Simulation summary

At the PET-MAD-S 1.6 (machine-learned potential) level, TaTi4W5 (P4/mmm) shows a heat of formation of 0.00 eV per atom.
At the r²SCAN+D3(BJ)-ATM level, Ba3GeO5 (P-43m) shows a static dielectric constant ε0 of 15.3.
At the DFT-r2SCAN level, KCuAlF6 (Pnma) shows a heat of formation of -3.05 eV per atom.
According to DFT-r2SCAN, Ni2P2Sc (I4/mmm) has a C11 of 284 GPa, a C12 of 78.0 GPa, a C13 of 130 GPa, a C33 of 302 GPa, a C44 of 99.9 GPa and a C66 of 54.4 GPa.
According to DFT-r2SCAN, AcIn2Mg2 (I4/mmm) has a smallest indium–indium separation d_min of 2.83 Å, a dNN(Mg–In) of 2.92 Å and a dNN(Ac–In) of 3.63 Å.
According to DFT-r2SCAN, GeNiS (Pca21) has an electronic dielectric constant of 25.4, an ionic contribution to the dielectric constant of 8.05, a refractive index (RI) of 5.04, an optical birefringence of 0.128, a reflectance R (hν < Eg) of 0.447 and an electronic polarizability of 9.44 Å³ per formula unit.
According to r²SCAN+rVV10, C14H8Mn2MoN12 (P-1) has a Pugh's ductility index (B/G) of 1.88, a P-wave velocity VP of 4.31 km s⁻¹, a shear sound velocity of 2.41 km s⁻¹, an average acoustic velocity of 2.68 km s⁻¹, a θ_Debye of 340 K and a κL,min of 0.92 W/(m K).
At the r²SCAN+rVV10 level, C2H10F7N2Ta (C2/c) shows a N 2p orbital occupancy per atom of 4.1, a normalized first moment of the occupied N 2p projected density of states about the VBM of -5.44 eV, a H 1s orbital occupancy per atom of 0.6, a normalized first moment of the occupied H 1s projected density of states about the VBM of -4.82 eV, a Ta 5d orbital occupancy per atom of 2.0 and a normalized first moment of the occupied Ta 5d projected density of states about the VBM of -3.58 eV.
According to HSE06+D3(BJ), I substituting for Te in VPt2Se4Te2 (C2/m) (1 in 6) (remark: doubtful: it includes the strain energy of another functional's geometry) has a substitution energy of -0.07 eV.
According to DFT-r2SCAN, CInScY2 (P4/mmm) has an yttrium electric field gradient (Vzz) of -19.6 ×10²¹ V/m², an asymmetry parameter η of the Y EFG tensor of 0.01, a scandium electric field gradient (Vzz) of -11.9 ×10²¹ V/m², an asymmetry parameter η of the Sc EFG tensor of 0.00, a magnitude of e²qQ/h at the Sc site of 63.4 MHz and a max. NQR freq. (Sc) of 13.6 MHz.
According to DFT-r2SCAN, TiSnO4 (Cm) (at 600 K) has a 50% thermal conductivity accumulation frequency at 100 nm grain size of 90 cm-1 and a 90% thermal conductivity accumulation frequency at 100 nm grain size of 244 cm-1.
According to r²SCAN+rVV10, Cs3O4Sb (Pnma) has a shear modulus G of 12.2 GPa, a Young modulus of 32.4 GPa, a Poisson's ratio σ of 0.33, a density of 4.89 g/cm3, a modulus of hydrostatic compression of 31.4 GPa and an A^U of 0.11.
According to r²SCAN+rVV10, the BAsO4 (100)/Ba2HfS4 (001) interface has a W_sep of 0.411 J m⁻², a closest atomic contact across the interface of 2.30 Å and an interface dipole Δ of 2.03 eV.
At the r²SCAN+rVV10 level, AgAlGeSe4 (I-4) shows a cell volume per atom of 24.8 A^3/atom.
At the DFT-r2SCAN level, Al2Ga7Mg2 (P-1) shows an interband ε2 at 0.5 eV of 156, an interband ε2 at 0.75 eV of 105, an interband ε2 at 1 eV of 87, an interband ε2 at 1.25 eV of 72, an interband ε2 at 1.5 eV of 53 and an interband ε2 at 2 eV of 36.
According to r²SCAN+rVV10, Bi3Sc4Te (Cmmm) has a bulk modulus of 67 GPa.